LaCo2As2 [P4/nmm] by r²SCAN -> ρλ along the worst axis 42.4 ×10⁻¹⁶ Ω m², degree of spin polarization of the current 30 %
La4GeSeS2 [P2/m] by r2SCAN+rVV10 -> ρλ along the worst axis 24.8 ×10⁻¹⁶ Ω m²
MnCoGa2 [I4/mmm] by r²SCAN -> ρλ along the worst axis 46.4 ×10⁻¹⁶ Ω m²
Ag2AlTe3 [Cc] by r2SCAN+rVV10 -> ρλ along the worst axis 48.5 ×10⁻¹⁶ Ω m²